{"formula": "La3SnO", "sg": "Pm-3m", "xc": "SevenNet-l3i5 (machine-learned potential)", "cell volume [Å³]": 130.2, "number of formula units Z": 1, "volume per atom [Å³]": 26.05}
{"formula": "Ba₆NiSr₈", "sg": "R-3, no. 148", "xc": "r2SCAN meta-GGA", "unit-cell volume (hexagonal axes) [Å³]": 2573, "number of atoms in the cell": 45}
{"formula": "Hf₄In₅Zn₂", "sg": "P2/m, no. 10", "xc": "HSE06 hybrid DFT", "cell volume V [Å³]": 226.2, "number of atoms in the cell": 11, "volume per atom [Å³]": 20.57}
{"formula": "CPb₅Si₂", "sg": "Cmm2, no. 35", "xc": "MS-B86bl", "unit-cell volume (Z = 2) [Å³]": 431.4, "volume per atom [Å³]": 26.96}
{"formula": "AsInO₄", "sg": "I4₁/amd, no. 141", "xc": "r2SCAN meta-GGA", "conventional cell volume (24 atoms) [Å³]": 289.9}
{"formula": "NiAs-type AlP", "sg": "P6₃/mmc, no. 194", "xc": "r2SCAN+rVV10", "unit-cell volume [Å³]": 63.68, "number of atoms in the cell": 4, "volume per atom [Å³]": 15.92}
{"formula": "Ag₃CuLiZn₄", "sg": "Imm2, no. 44", "xc": "HSE06 hybrid DFT", "volume of the conventional unit cell (18 atoms) [Å³]": 274.4, "volume per atom [Å³]": 15.24}
{"formula": "Cu3Au-type MnPd₃", "xc": "r2SCAN meta-GGA", "cell volume (4 atoms) [Å³]": 59.39}
{"formula": "ClFRb₂", "sg": "P4/mmm, no. 123", "xc": "DFT (PBE)", "cell volume (4 atoms) [Å³]": 127.3}
{"formula": "Ag₂GaMgSe₄", "sg": "I-4, no. 82", "xc": "r2SCAN+rVV10", "conventional cell volume [Å³]": 403.2, "number of formula units Z": 2}
{"formula": "As₃Ga₂Sb", "sg": "P3m1, no. 156", "xc": "PET-OMAD-S (machine-learned potential)", "cell volume V [Å³]": 155.4, "number of formula units Z": 1}
{"formula": "Ca₂N₂Rh", "sg": "I4/mmm, no. 139", "xc": "r2SCAN meta-GGA", "volume of the unit cell [Å³]": 158.3, "number of formula units Z": 2}